With rVV10, we obtain for C₇F₅N (Pc, monoclinic) an E_f of -0.5 eV atom⁻¹.

With DFT (r2SCAN), we obtain for ScZr2Zn (I4/mmm) an imaginary part of the interband dielectric function at 3 eV of 13 and an imaginary part of the interband dielectric function at 5 eV of 7.2.

With DFT (r2SCAN), we obtain for Al₂LaRh₂ (P4/nmm, tetragonal) (remark: metallic, and in good metals electrons carry most of the heat) a bulk-to-shear modulus ratio of 3.43, a longitudinal wave velocity of 4.86 km/s, a shear wave velocity of 2.23 km/s, a Debye sound velocity vD of 2.51 km/s, a θD of 281 K and an amorphous limit of the lattice thermal conductivity of 0.73 W/mK.

With DFT (r2SCAN), we obtain for Heusler Co₂ScSn a Sc 3d projected DOS at the Fermi level (states/eV per Sc atom) of 0.21, a Co 3d projected DOS at the Fermi level (states/eV per Co atom) of 0.26, a Sn 5s projected DOS at the Fermi level (states/eV per Sn atom) of 0.010 and a Sn 5p projected DOS at the Fermi level (states/eV per Sn atom) of 0.15.

With DFT (r2SCAN), we obtain for β-BaMo₂O₉Te an rms displacement of Te along the a axis at 298 K of 0.084 angstrom, an rms displacement u_rms of Te along [010] at T = 298 K of 0.088 angstrom, a root mean square atomic displacement (Te, ∥ c, 298 K) of 0.090 angstrom, an rms displacement of O along the a axis at 298 K of 0.118 angstrom, an rms displacement u_rms of O along [010] at T = 298 K of 0.110 angstrom and a root mean square atomic displacement (O, ∥ c, 298 K) of 0.106 angstrom.

With r2SCAN with HSE06 band edges, we obtain for a vacant Pt site (Va_Pt) in Pt₂Se₃Tl (P3̄m1, trigonal) (site 3e at 0.5 0 0, in the growth that favours it most) (remark: further charges may be stable) a formation energy for EF in the middle of the band gap of 0.60 eV.

Calculations on In₃NaS₅ (Pbam, orthorhombic) with DFT (r2SCAN) yield a b-axis electron effective mass of 0.21 mₑ, a conduction-band effective mass along a of 0.22 mₑ and a me*[001] of 0.26 mₑ.

With DFT (r2SCAN), we obtain for BO₃S₃Sm₃ (P1̄, triclinic) (remark: 4f levels left out) a computed minimum direct band gap of 1.86 eV.

Calculations on BaO (P6₃/mmc, hexagonal) with r2SCAN+rVV10 yield a Ps of 0.0 μC/cm2.

Calculations on Cs2Hg2CdSe3S (C2/m) with DFT (r2SCAN) yield a density ρ of 5.95 g/cm³, an energy relative to competing phases of 3 meV atom⁻¹ and a cohesive energy of the solid of 2.39 eV atom⁻¹.

Calculations on Ca₂Co₁₂Si₇ (P6̄, hexagonal) with DFT (r2SCAN) yield an average volume of calcium atoms by Bader partitioning of 11.6 Å3, an average volume of cobalt atoms by Bader partitioning of 12.5 Å3 and an average volume of silicon atoms by Bader partitioning of 12.4 Å3.

Calculations on Lu₃Ru (Pnma, orthorhombic) with DFT (r2SCAN) yield an E_f of -0.4 eV atom⁻¹.

Calculations on Ga₅MnV (Cmmm, orthorhombic) with PBEsol+DMFT at 600 K with a fixed double counting yield a magnetic-ion contribution to the states at the poorer edge of the DMFT gap (0 if there is no gap or a wide band sets it) of 0.00 % and a mean long-time local moment on manganese in dynamical mean-field theory of 2.41 μB.

With r2SCAN+U, we obtain for CMnO₃ (P2/c, monoclinic) a phonon cut-off frequency ν_max of 1605 cm-1, a maximum ωLO(Γ) of 1595 cm-1, a phonon band center of 547 cm-1, a Debye temperature from the first moment of the phonon density of states of 1049 K, a largest gap in the phonon spectrum of 309 cm-1 and a zero-point energy correction of 101.7 meV atom⁻¹.

Calculations on BiNaPo₂ (R3̄m, rhombohedral) with r2SCAN+rVV10 shifted to the HSE06 gap yield a computed optical absorption onset relative to Eg of 0.28 eV, a direct optical absorption onset E_onset at 10 μm⁻¹ of 1.43 eV, a direct absorption coefficient at 589 nm of 39 per μm and a maximum theoretical PV efficiency for a 0.5-micrometer-thick absorber (direct absorption only) of 20.1 %.

With hybrid DFT (HSE06), we obtain for AmAtNa₂O₆ (R3̄, rhombohedral) a computed minimum direct band gap of 1.71 eV.

With hybrid DFT (HSE06), we obtain for AgAlGaKS₄ (I4̄, tetragonal) a V/N of 24 Å3/atom.

With DFT (r2SCAN), we obtain for SrCu2SiS4 (I-42m) a maximum Pockels coefficient r_max of 1.73 pm/V, a (n³r)_max of 26.3 pm/V and a highest n³r normalized by the relative permittivity in the field direction of 2.60 pm/V.

Calculations on Hg₂Sr (P6/mmm, hexagonal) with DFT (r2SCAN) yield a reflectivity (450 nm) of 48 %, a reflectivity (550 nm) of 56 %, a reflectivity (633 nm) of 67 % and a reflectivity (650 nm) of 68 %.

Calculations on C₈H₁₃CuN₅O₇ (P1̄, triclinic) with hybrid DFT (HSE06) yield a magnitude of the largest Cu magnetic moment within atomic spheres of 0.77 μB.

Calculations on Al₄Ni₅W (P4/mmm, tetragonal) (+3% biaxial strain in the (001) plane) with DFT (r2SCAN) yield a strain component in the direction normal to (001) of -3.978 %.

Calculations on Ce₂N₂Se (P3̄m1, trigonal) (-3% biaxial strain in the (0001) plane, other dimensions held) with PET-OMat-S (machine-learned potential) yield a lowest zone-center optical phonon frequency (negative if imaginary) of 119.8 cm-1.

Calculations on monolayer BiOBr on Au(100) with r2SCAN+rVV10 with HSE06 band edges (remark: this method failed a lab check: a barrier's change between two contacts, against spectra) yield a Schottky barrier height for holes of 3.31 eV.

Calculations on AgAuBaS₂ (Cmme, orthorhombic) with DFT (r2SCAN) yield a modulus of elasticity in shear of 18.8 GPa, a Young's modulus E of 50.7 GPa, a Poisson's ratio (μ) of 0.35, a density ρ of 7.19 g/cm³, a bulk modulus under hydrostatic loading of 54.4 GPa and a Ranganathan–Ostoja-Starzewski anisotropy index of 1.8.